1. TaVO4 in P2/c, neutral V vacancy, V-rich: r²SCAN+U change in total magnetic moment 1 μ_B
2. BaZrSi3O9 in P-6c2, neutral Si vacancy, Si-rich: DFT (r2SCAN) change in total magnetic moment 0.0 μ_B